First-principles data

SrRuO$_{3}$ (SRO) (R$\bar{3}$c) by DFT (r2SCAN) => Curie transition temperature 577 K, mean-field transition temperature T$_{MF}$ 776 K, T$_{CW}$ 776 K, bandwidth of the spin-wave dispersion 423 meV [experimental value: SrRuO3 (perovskite, Pnma): Curie temperature = 165 K, Curie-Weiss temperature = 161 K (magnetic susceptibility)]
CdO (cadmium oxide) (P3m1), n-type carriers by r²SCAN + SOC (remark: The undoped crystal's own electrons and holes change the coefficient by 10 μV/K or more up to 10¹⁸ per cm³ at 300 K, up to 10¹⁸ at 600 K and up to 10¹⁹ at 900 K, and the second set's often at heavier doping and lower temperature too. Those values hang on the gap, and on giving electrons and holes the same relaxation time. r2SCAN usually makes a gap too narrow) => peak relaxation-time-normalized power factor at 300 K with S at least 100 μV K⁻¹ in absolute value 0.75 ×10¹⁰ W/(m K² s), peak relaxation-time-normalized power factor at 600 K with S at least 100 μV K⁻¹ in absolute value 2.4 ×10¹⁰ W/(m K² s)
CsRbThCl6 (No. 163) by r²SCAN+rVV10 => convex hull distance ΔE$_{hull}$ 87 meV atom⁻¹, cohesive energy 4.23 eV atom⁻¹, calculated density 3.14 g/cm3, ΔH$_{f}$ (incl. SOC) -2.466 eV atom⁻¹
Li3Mn2FeO6 (C2/m) by r²SCAN+U shifted to the HSE06 gap => long-wavelength refractive index 2.14, high-frequency dielectric constant ε$_{∞}$ 4.56, n at 589 nm 2.28, optical anisotropy Δn in the long-wavelength limit 0.390, birefringence Δn at 589 nm 0.550, direct-transition absorption onset at α = 1 × 10⁴ cm⁻¹ 2.41 eV
Hf9Mo4S (P63/mmc) by DFT (r2SCAN) => DOS(E$_{F}$) 0.69 per eV per atom
B_Si at the Al(001)/Si(001) interface, incorporated dose: 1.69x10^14 at/cm2 by hybrid DFT (HSE06) (remark: a lone dopant may differ; an idealized interface; the same calculation in r2SCAN failed its lab check) => electron Schottky barrier height shift, doped minus undoped 0.10 eV
Ho-Rh compound Ho$_{5}$Rh$_{3}$ (P6$_{3}$/mcm) by DFT (r2SCAN) => absorption cross section per particle volume (C$_{abs}$/V) for a small sphere immersed in water, 400 to 700 nm 15 μm²/μm³, absorption cross section per particle volume (C$_{abs}$/V) for a small sphere immersed in water, 700 to 1350 nm 4.8 μm²/μm³
Mg-Ag-Ga compound MgAgGa$_{3}$ (P2$_{1}$/m) by DFT (r2SCAN) => zz component of the Mg electric-field-gradient tensor in its principal axis system 0.74 ×10²¹ V/m², electric field gradient asymmetry η at the magnesium nucleus 0.56, magnitude of the Mg quadrupole coupling constant 3.55 MHz, maximum magnesium nuclear quadrupole resonance (NQR) frequency 1.01 MHz, zz component of the Ag electric-field-gradient tensor in its principal axis system -4.61 ×10²¹ V/m², electric field gradient asymmetry η at the silver nucleus 0.67
copper chromium selenide (CuCr$_{2}$Se$_{4}$) (Fd$\bar{3}$m) by DFT (r2SCAN) => DOS(E$_{F}$) 0.34 per eV per atom
LiBr (100) [Fm$\bar{3}$m]/Cu$_{2}$HgGeS$_{4}$ (001) [I$\bar{4}$2m] interface by r²SCAN+rVV10 with HSE06 band edges => band offset VBM(LiBr) − VBM(Cu$_{2}$HgGeS$_{4}$) -1.99 eV, band offset CBM(LiBr) − CBM(Cu$_{2}$HgGeS$_{4}$) 3.06 eV
Cu-Ag compound Cu$_{3}$Ag (I4/mmm) by DFT-PBEsol => lowest zone-centre optic mode frequency (negative when imaginary) 126.8 1/cm
scandium titanium tantalum oxide (ScTiTaO$_{6}$) (P4$_{2}$nm) by DFT (r2SCAN) => convex hull distance ΔE$_{hull}$ 28 meV atom⁻¹, cohesive energy 7.15 eV atom⁻¹, calculated density 6.02 g/cm3, ΔH$_{f}$ (incl. SOC) -3.400 eV atom⁻¹